Computed values

orthorhombic CaRhGa₄ in Cmcm was studied in DFT (r2SCAN), where its heat of formation equals -0.54 eV per atom.